With r²SCAN, we obtain for Sc₄GeN₂S (space group P-6m2, no. 187) a ⟨V_Bader⟩(Sc) of 10.0 Å³, a ⟨V_Bader⟩(Ge) of 27.0 Å³, a ⟨V_Bader⟩(N) of 15.1 Å³ and a ⟨V_Bader⟩(S) of 21.8 Å³.
Calculations on Ta₅Mo₄Fe (space group R-3m, no. 166) (wavelength: 633, thickness: 10) with r2SCAN, for the best-conducting or the mean polarisation (remark: above a zero of ε1 at 2.30 eV that is too damped to count) yield an energy of the lowest-lying plasmon mode for the most conducting or the mean polarization of 15.16 eV.
Calculations on Mg₂BeS₃ (space group Cc, no. 9) with r²SCAN yield a minimum optical phonon frequency ω_min at the Γ point (imaginary modes negative) of 101.5 1/cm, a ⟨ε_∞⟩ of 4.156 and an orientationally averaged refractive index in the long-wavelength limit of 2.039.
With r2SCAN+rVV10, we obtain for Li(O₂)₄ (space group R-3m, no. 166) a Li phonon band center of 305 1/cm and an O phonon band center of 379 1/cm.
With PET-OMat-S (machine-learned potential), we obtain for GaAl3N2P2 (space group P3m1) (remark: without LO-TO splitting) a highest phonon wavenumber at q = 0 (without LO–TO splitting) of 675 1/cm.
Calculations on K2MnSe2 (space group Ibam) (at 300 K) with r2SCAN+rVV10 yield a Λ_median of heat-carrying phonons of 17 nm, a median group velocity v_g of the heat carriers of 1.7 km/s and a median phonon lifetime (heat-carrying modes) of 8.2 ps.
With r2SCAN+rVV10, we obtain for C4H12CuN8 (space group P-1) an E_form of 0.01 eV atom⁻¹.
Calculations on Sc₄GeTe₄ (space group C2/m, no. 12) with HSE yield a calculated bandgap energy of 0.00 eV.
With r²SCAN, we obtain for ordered In₁.₇₅Ga₀.₂₅O₃ (space group C2/c, no. 15) an In phonon band center of 177 1/cm, a Ga phonon band center of 208 1/cm and an O phonon band center of 434 1/cm.
With r2SCAN+rVV10, we obtain for Sn2WO4 (space group P42/mcm) a net spin moment of 0.00 Bohr magnetons per atom.
Calculations on AgZn(SO₄)₂ (space group C2/m, no. 12) with r²SCAN yield an E_form of -1.28 eV atom⁻¹.
With r²SCAN, we obtain for Y₂Mn₂Ga₂C (space group C2/m, no. 12) a net spin moment of 0.00 Bohr magnetons per atom.
Calculations on NaAgBe₂Cl₆ (space group C2/c, no. 15) with r²SCAN yield an E_form of -1.52 eV atom⁻¹.
With r2SCAN with HSE06 band edges, we obtain for a silicon vacancy defect (Vac_Si) in ordered ZnSn₀.₅Si₀.₅P₂ (space group I-4, no. 82) (under the most favorable growth conditions for the defect) (remark: further charges may be stable) a formation energy ΔE_f with the Fermi level at the center of the bandgap of 1.59 eV.
With r2SCAN with HSE06 band edges, we obtain for SrCu₂GeSe₄ (space group Ama2, no. 40) a p-type limit of E_F − E_V of -0.03 eV and an n-type Fermi-level limit below the conduction band edge of 0.87 eV.
With r2SCAN+rVV10, we obtain for IrRh₅Ni₃ (space group P31m, no. 157) a mean density of states in a window of roughly ±0.2 eV centred on E_F of 1.241 states/eV per atom, a spin polarization near the Fermi level of -8.78 % and a maximum atom-resolved spin moment of 0.807 Bohr magnetons.